Calculated properties

Q: What does RPBE give for the hexagonal ZrAgZn(10-12) surface (space group P63/mmc, no. 194) (remark: on (10−12), with the saddle 2.98 eV below the gas)?
A: The E_a(O2(g) dissociative adsorption, RPBE) is 0.00 eV.